First-principles data

DFT-PBEsol gives Rh2Pd13 (space group P-3m1) a cell volume (Z = 1) of 215.9 Å³ and a volume per atom of 14.39 Å³.